DFT results

r²SCAN gives Np₂N₂Se (P3̄m1) an energy above the convex hull of 0.0 meV per atom, an atomisation energy per atom of 5.95 eV per atom, a density of 10.83 g/cm³ and an E_form (SOC) of -1.804 eV per atom.
r²SCAN predicts that Sc₄SiSb (C2/c) has a density of electronic states at εF of 0.76 per eV per atom.
r²SCAN with HSE06 band edges predicts that a bismuth-on-calcium antisite defect in CaBi₆V₄O₂₀ (P1̄) (at the allowed chemical potentials that minimize its formation energy) (remark: further charges may be stable) has a formation energy with the Fermi level at midgap of -0.82 eV.
PBEsol predicts that Sc₈Zr₂LiZn (I4/mmm) has a lowest zone-center optical phonon frequency (negative if imaginary) of 73.73 1/cm.
r²SCAN+U predicts that BiCrAsO6 (C2) has an average spin moment ms per Cr site including the moments it induces of 2 Bohr magnetons.
HSE06 predicts that the (101) face of Sr₂CuO₂(CO₃) (I4/m) (terminated by Cu₂O₂ over O, from the bulk band edges) has a surface ionization potential of 5.19 eV.
r²SCAN predicts that Mg₆InBi (P4/mmm) has an EFG tensor eigenvalue Vzz for In of -1.90 ×10²¹ V/m², an asymmetry parameter η of the In EFG tensor of 0.00, an absolute value of eQV_zz/h at the indium nucleus of 35.4 MHz, a highest nuclear quadrupole resonance frequency of indium of 5.90 MHz, an EFG tensor eigenvalue Vzz for Bi of 3.36 ×10²¹ V/m² and an asymmetry parameter η of the Bi EFG tensor of 0.00.
HSE06, corrected for spin-orbit coupling gives Gd4GaSbS9 (Aea2) a ΔHf of -1.71 eV per atom.
r²SCAN predicts that La₆CoRh₂Pd (R3) has a 450 nm reflectance of 50 %, a 550 nm reflectance of 51 %, a 633 nm reflectance of 52 % and a 650 nm reflectance of 53 %.
r²SCAN predicts that Au₂TiAl (P4/mmm) has a local magnetic moment on Ti of 0.89 Bohr magnetons.
r²SCAN gives Pd₅CdSe (P4/mmm) an EFG tensor eigenvalue Vzz for Cd of -0.30 ×10²¹ V/m² and an asymmetry parameter η of the Cd EFG tensor of 0.00.
r²SCAN predicts that Sc₄AuGeC₂ (P6̄m2) has a DOS-weighted average of E − EF over occupied Ge 4p states of -2.08 eV, an electron occupation of the 2p subshell per carbon atom of 3.5 and a DOS-weighted average of E − EF over occupied C 2p states of -2.14 eV.